Simulation summary

crystal & space group & functional & result \\
\hline
Mg(ClO4)2·2H2O & C2/m & r²SCAN+rVV10 & electron band mass 0.58 m₀ \\
RbSn30MoSe32 & P1 & r²SCAN+rVV10 & heat of formation -0.48 eV per atom \\